Calculations on Au5Zn6 (Immm) with r2SCAN yield a spectral reflectance R(λ) at 450 nm of 63 %, a spectral reflectance R(λ) at 550 nm of 73 %, a spectral reflectance R(λ) at 633 nm of 78 % and a spectral reflectance R(λ) at 650 nm of 79 %.